{"formula": "AlH₅Rb₂", "sg": "P4/mmm, No. 123", "xc": "r2SCAN meta-GGA", "electric field gradient V_zz at Rb [×10²¹ V/m²]": -4.07, "Rb-site field-gradient asymmetry parameter": 0.66, "absolute value of eQV_zz/h at the rubidium nucleus [MHz]": 13.1, "highest ν_NQR(Rb) [MHz]": 7.03, "electric field gradient V_zz at Al [×10²¹ V/m²]": 3.67, "Al-site field-gradient asymmetry parameter": 0.00}
{"formula": "CuIrO₆Te", "sg": "C2/c, No. 15", "xc": "r2SCAN+U", "Te 5p electron count per atom (filled states)": 1.3, "occupied Te 5p band center relative to the Fermi level [eV]": -7.00, "O 2p electron count per atom (filled states)": 4.9, "occupied O 2p band center relative to the Fermi level [eV]": -4.40}
{"formula": "AlFeO₄Zn", "sg": "Imma, No. 74", "xc": "r2SCAN+U", "K/G": 2.14, "v_l [km/s]": 7.99, "v_t [km/s]": 4.29, "mean sound velocity v_m [km/s]": 4.79, "Debye temperature (Θ_D) [K]": 660, "κ_ph,min [W m⁻¹ K⁻¹]": 2.0}
{"formula": "CoCu₂Ni₃", "sg": "P3̄m1, No. 164", "xc": "r2SCAN meta-GGA", "total magnetic moment per atom [μB/atom]": 0.6}
{"formula": "AsGa₄P₃", "sg": "R3̄m, No. 166", "case": "in the In₄P₃As lattice", "xc": "MACE-MPA-0 (machine-learned potential)", "lowest optical-branch frequency at the BZ center (negative for an imaginary mode) [1/cm]": -107.0}
{"formula": "BiNNd₂", "sg": "P4/nmm, No. 129", "xc": "r2SCAN+rVV10", "interband part of Im ε(ω) at a photon energy of 0.5 eV": 11, "interband part of Im ε(ω) at a photon energy of 0.75 eV": 9.3, "interband part of Im ε(ω) at a photon energy of 1 eV": 9.7, "interband part of Im ε(ω) at a photon energy of 1.25 eV": 9.2, "interband part of Im ε(ω) at a photon energy of 1.5 eV": 8.6, "interband part of Im ε(ω) at a photon energy of 2 eV": 9.0}
{"formula": "InPbRh₃S₂", "sg": "R3̄m, No. 166", "xc": "r2SCAN meta-GGA", "absorption cross section per unit volume of a small sphere in water from 400 to 700 nm [μm²/μm³]": 16, "absorption cross section per unit volume of a small sphere in water from 700 to 1350 nm [μm²/μm³]": 4.2}
{"formula": "CdNa₂STe (112̄0) surface", "sg": "P3m1, No. 156", "case": "slab thickness = 11.4 Å", "xc": "MS-PBEl", "theoretical E_g^dir [eV]": 2.028}
{"formula": "CaHf₂MnN₄", "sg": "Cmcm, No. 63", "xc": "r2SCAN meta-GGA", "absolute value of eQV_zz/h at the manganese nucleus [MHz]": 10.8, "highest ν_NQR(Mn) [MHz]": 3.21, "electric field gradient V_zz at Hf [×10²¹ V/m²]": 8.25, "Hf-site field-gradient asymmetry parameter": 0.23, "absolute value of eQV_zz/h at the hafnium nucleus [MHz]": 672, "highest ν_NQR(Hf) [MHz]": 143}
{"formula": "MnO₄Sc₂", "sg": "Fd3̄m, No. 227", "xc": "r2SCAN+U", "nearest-neighbour Mn–O distance [Å]": 2.09, "nearest-neighbour Sc–O distance [Å]": 2.11}
{"formula": "Al₂Ni₅Sc", "sg": "I4/mmm, No. 139", "xc": "r2SCAN meta-GGA", "absorption cross section per unit volume of a small sphere in water from 400 to 700 nm [μm²/μm³]": 14, "absorption cross section per unit volume of a small sphere in water from 700 to 1350 nm [μm²/μm³]": 4.4}
{"formula": "Ce₂MgRb₂S₆", "sg": "C2/m, No. 12", "xc": "r2SCAN+rVV10", "average Bader volume of Rb [Å^3]": 28.5, "average Bader volume of Ce [Å^3]": 18.4, "average Bader volume of Mg [Å^3]": 6.1, "average Bader volume of S [Å^3]": 34.0}
{"formula": "Ag₃O₈P₂", "sg": "P1, No. 1", "xc": "r2SCAN meta-GGA", "shear modulus G [GPa]": 13.9, "Young's modulus E [GPa]": 37.9, "Poisson coefficient": 0.37, "mass density [g/cm3]": 4.50, "bulk modulus of elasticity [GPa]": 47.7, "universal anisotropic index": 2.0}
{"formula": "Pmn2₁ Cu₂MgSiS₄(010) on a R3̄m RbHoSe₂(0001) substrate", "xc": "r2SCAN+rVV10 with HSE06 band edges", "remark": "4f levels left out", "barrier height for holes going from Cu₂MgSiS₄ to RbHoSe₂ [eV]": -2.91, "barrier height for electrons going from RbHoSe₂ to Cu₂MgSiS₄ [eV]": -2.36}
{"formula": "SbSrTi", "sg": "I4/mmm, No. 139", "case": "(110) in-plane biaxial strain of +0.5%", "xc": "r2SCAN meta-GGA", "lowest optical-branch frequency at the BZ center (negative for an imaginary mode) [1/cm]": 79.16}
{"formula": "V(PO4)F", "sg": "C2/c", "case": "(111) surface, ending in O (out of OF) over PO, from the bulk band edges", "xc": "HSE06 hybrid DFT", "surface EA [eV]": 5.8}
{"formula": "TaCuZn2", "sg": "P4mm", "xc": "r2SCAN meta-GGA", "ρλ along the worst axis [×10⁻¹⁶ Ω m²]": 14.4}
{"formula": "Eu₂O₆WYb", "sg": "C2/m, No. 12", "xc": "HSE06 hybrid DFT", "magnitude of the largest Eu magnetic moment within atomic spheres [Bohr magnetons]": 6.75, "magnitude of the largest Yb magnetic moment within atomic spheres [Bohr magnetons]": 0.95, "magnitude of the largest W magnetic moment within atomic spheres [Bohr magnetons]": 0.44}
{"formula": "zinc polonide", "sg": "F4̄3m, No. 216", "xc": "HSE06 hybrid DFT", "remark": "without spin-orbit coupling", "theoretical VBM–CBM gap [eV]": 0.5}
{"formula": "Ir₂LaSi", "sg": "I4₁/amd, No. 141", "xc": "r2SCAN meta-GGA", "interband part of Im ε(ω) at a photon energy of 0.5 eV": 32, "interband part of Im ε(ω) at a photon energy of 0.75 eV": 32, "interband part of Im ε(ω) at a photon energy of 1 eV": 27, "interband part of Im ε(ω) at a photon energy of 1.25 eV": 31, "interband part of Im ε(ω) at a photon energy of 1.5 eV": 28, "interband part of Im ε(ω) at a photon energy of 2 eV": 23}
{"formula": "Mo₂S₆W", "case": "ultrathin sheet, both in-plane lattice constants changed by +4.5%", "xc": "HISS", "theoretical VBM–CBM gap [eV]": 1.2}
{"formula": "bismuth dioxide", "sg": "P2₁, No. 4", "xc": "r2SCAN meta-GGA", "shear modulus G [GPa]": 39, "Young's modulus E [GPa]": 103}
{"formula": "YFe2Ga2B", "sg": "P4/mmm", "xc": "r2SCAN meta-GGA", "total magnetic moment per atom [μB/atom]": 0.0}
{"formula": "Mg₃Se₂Te", "sg": "Cc, No. 9", "xc": "r2SCAN+rVV10", "conduction-band effective mass [m_0]": 0.21}